First-principles data

* InSiTe3 (R-3): r2SCAN+rVV10, averaged at 300 K ⟨m_h*⟩ 0.68 m_e